Calculations on Ta4C2N (space group R-3m, #166) with r2SCAN meta-GGA yield a cell volume V (hexagonal axes, 21 atoms) of 256.4 Å³ and a volume per atom of 12.21 Å³.

With SCAN, we obtain for MgHfO3 (space group P4mm, #99) a volume of the conventional unit cell of 67.03 Å³, a number of atoms in the cell of 5 and a volume per atom of 13.41 Å³.

With GGA-PBE, we obtain for Cs2S3 (space group Cmc21, #36) a unit-cell volume of 737.2 Å³ and a number of formula units Z of 4.

With vdW-DF3-opt2, we obtain for L12 FeNi3 (space group Pm-3m, #221) a unit cell volume of 43.40 Å³ and a number of atoms in the cell of 4.

With PBE+U, we obtain for ZnInMnO4 (space group Imma, #74) a unit cell volume (Z = 4) of 345.2 Å³.

With SevenNet-0+D3(BJ) (machine-learned potential), we obtain for GaInO3 (space group R-3, #148) a conventional cell volume (hexagonal axes) of 341.8 Å³ and a number of atoms in the cell of 30.

Calculations on MnNb4Te4 (space group P4/m, #83) with r2SCAN meta-GGA yield a unit cell volume (Z = 2) of 566.1 Å³ and a volume per atom of 31.45 Å³.

With HSE06 hybrid DFT, we obtain for LaAu4Al3 (space group P4/mmm, #123) a cell volume of 160.4 Å³, a number of formula units Z of 1 and a volume per atom of 20.04 Å³.

With r2SCAN+U, we obtain for TaVO5 (space group P4/n, #85) a conventional cell volume of 181.7 Å³ and a number of atoms in the cell of 14.

With r2SCAN+rVV10, we obtain for C16H4Cl4N4 (space group P-1, #2) a unit-cell volume of 343.8 Å³ and a number of atoms in the cell of 28.

With rVV10, we obtain for ClF3 (space group Cmc21) a unit cell volume (16 atoms) of 235.5 Å³.

With SevenNet-l3i5 (machine-learned potential), we obtain for Mg4Ga2O7 (space group P63/mmc, #194) a unit-cell volume (26 atoms) of 301.1 Å³.

Calculations on EuSn(BO3)2 (space group R-3, #148) with r2SCAN meta-GGA yield a unit cell volume (hexagonal axes, 30 atoms) of 357.3 Å³.

Calculations on LuHf3Pd4 (space group Cm, #8) with HSE06 hybrid DFT yield a volume of the unit cell (16 atoms) of 305.9 Å³.

With r2SCAN+rVV10, we obtain for Sc4SbTe3 (space group Cmmm, #65) a unit cell volume of 403.4 Å³ and a number of atoms in the cell of 16.

Calculations on GdNiAl2 (space group Cmcm, #63) with r2SCAN meta-GGA yield a cell volume (16 atoms) of 288.3 Å³.

Calculations on CaBi2O4 (space group R-3m) with r2SCAN+rVV10 yield a cell volume (hexagonal axes, Z = 3) of 381.1 Å³.

With GGA-PBEsol, we obtain for Co6HfZrTiSi6 (space group Fmm2, #42) a conventional cell volume of 772.3 Å³, a number of atoms in the cell of 60 and a volume per atom of 12.87 Å³.

With HSE06 hybrid DFT, we obtain for Tl3PS4 (space group Pnma, #62) a conventional cell volume of 927.7 Å³ and a number of atoms in the cell of 32.

With r2SCAN meta-GGA, we obtain for Mg7Au (space group Fm-3m) a unit-cell volume of 662.1 Å³ and a number of atoms in the cell of 32.

Calculations on SnO (space group Pmn21, #31) with optB88-vdW yield a unit cell volume (4 atoms) of 83.14 Å³ and a volume per atom of 20.78 Å³.

Calculations on Hf2Pt5NiSi8 (space group Pm, #6) with SevenNet-l3i5 (machine-learned potential) yield a unit cell volume of 253.4 Å³ and a number of formula units Z of 1.

Calculations on TiZrCN (space group R3m, #160) with GGA-PBEsol yield a unit cell volume (hexagonal axes) of 131.6 Å³ and a number of atoms in the cell of 12.

Calculations on Be3N2 (space group P63/mmc) with r2SCAN+rVV10 yield a cell volume V of 67.60 Å³ and a number of atoms in the cell of 10.